Computed values

Calculations on CdInGaSe4 in No. 82 with DFT-PBE yield a cell volume V of 397.2 Å³ and a number of atoms in the cell of 14. With GFN1-xTB (tight binding), we obtain for zincblende CuI a volume of the conventional unit cell (8 atoms) of 237.5 Å³.